Computed values

Rh₃Ta [I4/mmm, #139] was studied in r2SCAN, where its elastic modulus C33 equals 433.3 GPa, its elastic modulus C44 equals 188.2 GPa, its isotropic Poisson ratio (VRH) equals 0.275, its polycrystalline longitudinal sound velocity equals 5.851 km s⁻¹, its speed of sound (shear waves, polycrystal) equals 3.259 km s⁻¹ and its Debye temperature Θ_D from the average sound velocity equals 443.3 K.
B1 CsF was studied in vdW-DF-cx, where its elastic modulus C33 equals 48.4 GPa, its elastic modulus C44 equals 7.1 GPa and its elastic modulus C66 equals 7.1 GPa. In experiments on it, the C44 is 7.03 GPa (NaCl structure).